- tetragonal Pd₅SbP in P4/mmm, tetragonal: BEEF-vdW magnetic moment 0.00 μB per formula unit
- orthorhombic GeSiC₂ in Pmc2₁, orthorhombic: r2SCAN magnetic moment 0.00 μB per formula unit
- rhombohedral BaW₂O₇ in R3̄m, rhombohedral: HSE06 magnetic moment 0.00 μB per formula unit
- orthorhombic NaLiWO₄ in Cmcm, orthorhombic: r2SCAN magnetic moment 0.00 μB per formula unit
- hexagonal Ba₃V₂Se₃S₄ in P6₃, hexagonal: r2SCAN+rVV10 magnetic moment 2.00 μB per formula unit
- cubic Tb₆ErTe₈ in Fm3̄m, cubic: r2SCAN (remark: 4f moments left out) magnetic moment 0.00 μB per formula unit
- orthorhombic AuSbTe in Pnma, orthorhombic: r2SCAN magnetic moment 0.00 μB per formula unit
- Ga8Se in I4/mmm: r2SCAN magnetic moment 0.00 μB per formula unit
- monoclinic Cu₅Cr₂O₂(PO₄)₄ in C2, monoclinic: r2SCAN+U magnetic moment 0.00 μB per formula unit
- orthorhombic RbNb₂O₄ in Cmm2, orthorhombic: r2SCAN magnetic moment 0.49 μB per formula unit
- tetragonal Zn₂TeSe in P4̄m2, tetragonal: r2SCAN+rVV10 magnetic moment 0.00 μB per formula unit
- orthorhombic NaFeSe₂ in Pmc2₁, orthorhombic: r2SCAN magnetic moment 0.00 μB per formula unit
- orthorhombic YBO₂Se in Cmc2₁, orthorhombic: r2SCAN+rVV10 magnetic moment 0.00 μB per formula unit
- orthorhombic cesium monoantimonide in P2₁2₁2₁, orthorhombic: r2SCAN+rVV10 magnetic moment 0.00 μB per formula unit
- K3Na2SiP3 in P21/c: r2SCAN magnetic moment 0.00 μB per formula unit
- tetragonal NiZrSe₅ in I4/mmm, tetragonal: r2SCAN+rVV10 magnetic moment 0.00 μB per formula unit
- trigonal Zn₂SnSb₂Te in P3m1, trigonal: r2SCAN+rVV10 magnetic moment 0.00 μB per formula unit
- tetragonal GdPt₃Ge in P4mm, tetragonal: PBEsol+U (remark: other calculations of this phase find no net moment) magnetic moment 7.14 μB per formula unit
- tetragonal Cu₁₆Mg₇TiSn₈Te₃₂ in I4̄2m, tetragonal: r2SCAN+rVV10 (remark: the magnetic order is undecided) magnetic moment 1.99 μB per formula unit
- monoclinic Ba₁₂Lu₂₃AgO₄₈ in Pm, monoclinic: r2SCAN magnetic moment 0.00 μB per formula unit
- rhombohedral BiGaF₆ in R3̄, rhombohedral: r2SCAN magnetic moment 0.00 μB per formula unit
- CaEr4Sb4Te in I4/mmm: r2SCAN (remark: 4f moments left out) magnetic moment 0.00 μB per formula unit
- cubic Cu₃MgMn₄O₁₂ in Im3̄, cubic: r2SCAN+U magnetic moment 9.0 μB per formula unit
- hexagonal Zr₆RuSb₂ in P6̄2m, hexagonal: r2SCAN magnetic moment 0.00 μB per formula unit